crystal, functional, remark, vibrational thermal conductivity κ_vib (300 K) [W/m·K]
amorphous W58Ir25Fe17, DFT-r2SCAN, a learned potential made the glass; some cells are partly ordered; this method failed its lab check, 0.57